Calculated properties

Compound & Space group & System & Method & Median mean free path of heat carriers [nm] & Median group speed of heat-conducting phonon modes [km/s] & τ$_{median}$ of heat-conducting phonons [ps] \\
\hline
Ba6Ni5O15 & R32 & at 300 K & r²SCAN+U & 28 & 2.6 & 9.8 \\
Cs2SnAs2O6 & P-3m1 & at 600 K & r2SCAN & 3.5 & 2.2 & 1.3 \\
Br1 Mn1 S2 Sb1 & No. 12 & at a temperature of 300 K & r²SCAN+rVV10 & 16 & 2.1 & 7.0 \\
H2 O13 Ti6 & No. 12 & at a temperature of 300 K & r2SCAN & 37 & 3.6 & 7.5 \\
Ge1 P1 & No. 160 & at a temperature of 600 K & r²SCAN+rVV10 & 73 & 2.9 & 23 \\
calcium manganese tungsten nitride (Ca$_2$MnWN$_4$) & No. 31 & at a temperature of 600 K & r2SCAN & 27 & 2.9 & 8.4 \\
calcium chromium fluoride (CaCrF$_4$) & No. 140 & at a temperature of 600 K & r²SCAN+U & 11 & 3.0 & 2.7 \\
Ba1 S4 Si1 Sr1 & No. 11 & at a temperature of 300 K & r²SCAN+rVV10 & 5.3 & 2.3 & 2.5 \\
Br3 Nb1 O1 & No. 113 & at a temperature of 600 K & r²SCAN+rVV10 & 3.8 & 4.8 & 0.42 \\
Ca4Se3S & P4/mmm & at 600 K & r²SCAN+rVV10 & 17 & 2.7 & 7.1 \\
FeB-type TiSi & No. 62 & at a temperature of 300 K & r2SCAN & 55 & 4.3 & 12 \\
ZnPd2PtO6 & Cmmm & at 600 K & r2SCAN & 22 & 3.0 & 8.3 \\
Ag1 Bi1 P2 S6 & No. 2 & at a temperature of 300 K & r²SCAN+rVV10 & 42 & 1.9 & 19 \\
lithium tantalum niobium oxide (Li$_2$TaNbO$_4$) & No. 187 & at a temperature of 600 K & r2SCAN & 9.8 & 3.9 & 2.4 \\
SrRu2O6 & P63/mcm & at 600 K & r2SCAN & 11 & 2.6 & 4.1 \\
theta-Al$_2$O$_3$ & No. 12 & at a temperature of 300 K & r2SCAN & 53 & 5.4 & 9.1 \\
Pt-Sn compound PtSn$_4$ & No. 68 & at a temperature of 300 K & r2SCAN & 45 & 1.6 & 23 \\
3R-WSe$_2$ & - & at a temperature of 300 K & r²SCAN+rVV10 & 130 & 2.6 & 45 \\
FeOsO4 & I41md & at 600 K & r²SCAN+U & 31 & 3.2 & 8.6 \\
Ba1 F12 Sb2 & No. 2 & at a temperature of 300 K & r²SCAN+rVV10 & 5.7 & 1.6 & 3.4 \\
rhombohedral CoZrF$_6$ & - & at a temperature of 300 K & r²SCAN+U & 6.2 & 2.4 & 2.5 \\
K1 Ni1 O9 P3 & No. 146 & at a temperature of 600 K & r²SCAN+U & 5.7 & 3.1 & 2.0 \\
As2 Ge1 Zn1 & No. 115 & at a temperature of 300 K & r2SCAN & 200 & 2.6 & 75 \\
yttrium silver chromium oxide (YAgCr$_2$O$_8$) & No. 82 & at a temperature of 600 K & r2SCAN & 3.6 & 2.3 & 1.6 \\
La2PN & P2/c & at 300 K & r2SCAN & 42 & 2.2 & 19 \\
Ge2 O5 Sr1 & No. 64 & at a temperature of 300 K & r2SCAN & 5.6 & 2.7 & 2.4 \\
ruthenium boride (Ru$_7$B$_3$) & No. 186 & at a temperature of 600 K & r2SCAN & 8.6 & 3.0 & 2.9 \\
Sr2Cu(PO4)2 & C2/m & at 300 K & r2SCAN & 15 & 2.7 & 4.8 \\
S3 Sb1 Sc1 & No. 11 & at a temperature of 300 K & r²SCAN+rVV10 & 64 & 2.4 & 25 \\
scandium indium aluminum oxide (ScIn$_2$AlO$_6$) & No. 146 & at a temperature of 300 K & r2SCAN & 110 & 3.7 & 23 \\
Cd1 Cu2 S3 Se1 Si1 & No. 8 & at a temperature of 300 K & r2SCAN & 130 & 2.4 & 49 \\
CaAsP & Pm & at 300 K & r2SCAN & 23 & 2.6 & 7.6 \\